Simulation summary

FrFe2Br8 (C2/m) / r²SCAN+U+rVV10 / heat of formation -0.78 eV/atom
Cd2HgSeTe2 (100) surface (Cmc21), Te termination above Cd / r²SCAN+rVV10 / surface energy σ 0.34 J m⁻²
C6H7Br4NTi (P21/c) / r²SCAN+rVV10 / n(C 2p) per atom summed over filled states 2.8 / carbon 2p band centre (filled states only, valence band top at zero) -4.49 eV / n(Br 4p) per atom summed over filled states 5.3 / bromine 4p band centre (filled states only, valence band top at zero) -1.46 eV
CsCuLuTe3 (P21/m) / r²SCAN+rVV10 / DOS at EF with SOC 0.39 per eV per atom
Si0.375Ge0.625/Si0.65625Ge0.3125Sn0.03125 on Si(001) / HSE06 + spin-orbit coupling / conduction band offset of Si0.65625Ge0.3125Sn0.03125 with respect to Si0.375Ge0.625 -0.139 eV / valence band offset of Si0.375Ge0.625 with respect to Si0.65625Ge0.3125Sn0.03125 0.210 eV / calculated bandgap of Si0.375Ge0.625 0.693 eV / calculated bandgap of Si0.65625Ge0.3125Sn0.03125 0.764 eV
monoclinic ZrO2 (P21/c), N on O's site next to Nb on Zr's site / HSE06 (remark: N_O–Nb_Zr(+6) may not be converged; N_O–Nb_Zr(+5) may not be converged) / (6+/5+) transition level above the valence band 0.97 eV / (6+/5+) transition level below the conduction band 4.24 eV
CuPt-ordered Ga0.5Al0.5As / r2SCAN / G 46 GPa / modulus of elasticity in tension 115 GPa
Cl6KSrY (P-31c) / r²SCAN+rVV10 / electric field gradient Vzz at K 0.49 ×10²¹ V/m² / asymmetry parameter of the electric field gradient at K 0.00 / unsigned quadrupole coupling constant (QCC) of K 0.715 MHz / maximum potassium nuclear quadrupole resonance (NQR) frequency 0.357 MHz / electric field gradient Vzz at Sr 2.61 ×10²¹ V/m² / asymmetry parameter of the electric field gradient at Sr 0.00
IrPaPd2 (P4/mmm) / r2SCAN / unscreened plasma frequency 0.81 eV / Fermi-surface rms average of vF 1.49 ×10⁵ m/s / ρ0 × λ 124 ×10⁻¹⁶ Ω m² / lowest Drude plasma frequency 0.79 eV / maximum plasma energy ħω_p 0.83 eV / product of bulk resistivity and mean free path (ρ0λ) along the optimal axis 99.1 ×10⁻¹⁶ Ω m²
ZnCoP2O7 (P-1) / r²SCAN+U / electric field gradient Vzz at Zn 4.88 ×10²¹ V/m² / asymmetry parameter of the electric field gradient at Zn 0.70 / unsigned quadrupole coupling constant (QCC) of Zn 14.4 MHz / maximum zinc nuclear quadrupole resonance (NQR) frequency 4.00 MHz / electric field gradient Vzz at Co 9.78 ×10²¹ V/m² / asymmetry parameter of the electric field gradient at Co 0.23
HfN2Y (R-3m) / r2SCAN / ρλ perpendicular to the c-axis 12.49 10⁻¹⁶ Ω m² / ρ0λ along c 10.81 10⁻¹⁶ Ω m²
Na5GaO4 (Pbca) / r2SCAN / heat of formation -1.70 eV/atom
Co2N2U (C2/c) / r2SCAN (remark: the magnetic order is undecided) / net spin moment 0.66 μB/atom
BrIrLa2 (R-3m) / r²SCAN+rVV10 / spectral position of the reflectivity minimum 560 nm / reflectance at the dip minimum 21 %
O4PtZn2 (P4122), temperature: 300 / HSE06 / κL,c (300 K, BTE, HSE06) 21.34 W m-1 K-1
rock-salt MgSe (Fm-3m), under uniaxial strain of -1.5% in the [111] direction / DD-r²SCANH / calculated electronic band gap 3.28 eV [measured: unstrained MgSe (zincblende, F-43m): band gap = 4.0 eV]
Hf3InN (130) surface (Cmcm) / r2SCAN / work function Φ 3.93 eV
AgNNi3 (Pm-3m) / r2SCAN / net spin moment 0.25 μB/atom
CCl13Cs4Sc6 (I41/amd) / r²SCAN+rVV10 / mean atomic volume 24.7 Å3/atom
ordered BeSnP1.5Sb0.5 (C2), cell parameters taken from Be2Sn2P3As / HSE06 / nearest-neighbor distance averaged over all atoms 2.256 Å / avg. NN distance at the Sb site (2 neighbors) 2.372 Å
In0.3125Al0.6875As0.5Sb0.5/Al0.3125Ga0.6875Sb on Al0.0625Ga0.9375Sb(001) / HSE06 + spin-orbit coupling / conduction band offset of Al0.3125Ga0.6875Sb with respect to In0.3125Al0.6875As0.5Sb0.5 0.096 eV / valence band offset of In0.3125Al0.6875As0.5Sb0.5 with respect to Al0.3125Ga0.6875Sb -0.387 eV / calculated bandgap of In0.3125Al0.6875As0.5Sb0.5 1.271 eV / calculated bandgap of Al0.3125Ga0.6875Sb 0.980 eV
L12 Ni3Sn (Pm-3m) / PET-MAD-S 1.6 (machine-learned potential) / wavenumber of the lowest-lying optical phonon at the Brillouin zone centre (negative if imaginary) 149.6 cm⁻¹
TaW4Mo3 (Pmmm) / r2SCAN / interband ε2 at 3 eV 24 / interband ε2 at 5 eV 23
Al5Co2Ir2Rh (P4/mmm) / PBEsol / polycrystalline shear wave velocity 3.575 km s⁻¹ / Debye temperature derived from elastic moduli 509.5 K
CoGe (F-43m) / PBEsol+DMFT / maximum PM-phase persistent d-shell moment 0.156 Bohr magnetons / max. instantaneous d moment 1.396 Bohr magnetons / QP mass enhancement 1.360
C14H10S5 (P-1) / r²SCAN+rVV10 shifted to the HSE06 gap / long-wavelength refractive index 1.98 / high-frequency dielectric constant 3.93 / refractive index n (λ = 589 nm) 2.06 / static electronic birefringence 0.499 / birefringence at 589 nm 0.576 / Abbe's number 15
MgMnSeTe (Pmm2) / HSE06 / net spin moment 1.25 μB/atom
GeMgN2 (Cm) / r2SCAN / electron mass parallel to the b-axis 0.20 m0 / electron effective mass at 16° from [101] 0.26 m0 / electron effective mass at 17° from [10−1] 0.29 m0
V2MoMn (Fm-3m) / PBEsol (remark: without LO-TO splitting) / highest phonon wavenumber at q = 0 (without LO–TO splitting) 293 cm⁻¹
Ga12MgY4 (Im-3m) / r2SCAN / spectral position of the reflectivity minimum 690 nm / reflectance at the dip minimum 63 %
WSTe (P-3m1), +1.6% biaxial strain in the (0001) plane / HSE06+D3(BJ) / calculated min. direct gap 1.735 eV
GaNbO4 (Pnc2) / PBEsol / wavenumber of the lowest-lying optical phonon at the Brillouin zone centre (negative if imaginary) 118.3 cm⁻¹ / mean electronic dielectric constant ε∞ 5.598 / Tr(κL)/3 at 300 K 4.978 W m-1 K-1 / average κL at 300 K (isotopically pure) 4.987 W m-1 K-1 / n∞ (orientational average) 2.366